| formula | space group | theory | remark | result |
|---|---|---|---|---|
| BeHg4S3Te2 | R3m | r²SCAN | doubtful | wavenumber of the lowest-lying optical phonon at the Brillouin zone centre (negative if imaginary) -100.7 1/cm |
| Bi3InS6 | Cmc2_1 | r2SCAN + spin-orbit coupling | The undoped crystal's own electrons and holes change the coefficient by 10 μV/K or more up to 10¹⁸ per cm³ at 900 K, and the second set's often at heavier doping and lower temperature too. Those values hang on the gap, and on giving electrons and holes the same relaxation time. r2SCAN usually makes a gap too narrow. HSE06 gives these bands a gap of 1.46 eV | conductivity-to-relaxation-time ratio (undoped, a direction, 600 K) 0.00020 ×10¹⁸ per Ω m s; conductivity-to-relaxation-time ratio (undoped, a direction, 900 K) 0.013 ×10¹⁸ per Ω m s; intrinsic electrical conductivity in the b direction divided by the relaxation time at 600 K 0.00011 ×10¹⁸ per Ω m s; intrinsic electrical conductivity in the b direction divided by the relaxation time at 900 K 0.0069 ×10¹⁸ per Ω m s; c-axis electrical conductivity per relaxation time σ/τ of the undoped material at 600 K 0.00018 ×10¹⁸ per Ω m s; c-axis electrical conductivity per relaxation time σ/τ of the undoped material at 900 K 0.013 ×10¹⁸ per Ω m s |
| KTlPaCl6 | P-31c | r2SCAN+rVV10 | - | calculated E_gap 1.31 eV |
| TaNb2Te6 | C2/m | r2SCAN+rVV10 | - | modulus of rigidity 26 GPa; E-modulus 64 GPa |